| formula | theory | temperature derivative of the energy gap near 300 K at constant lattice parameters, from r2SCAN lattice dynamics [meV/K] |
|---|---|---|
| defect chalcopyrite zinc gallium telluride | DFT-r2SCAN | -0.444 |